Calculations on Y3GaO6 (No. 36) (at 10 gigapascals) with r2SCAN yield a longest distance from Y to its first shell of neighbours of 2.509 Å and a change in volume of -5.704 %.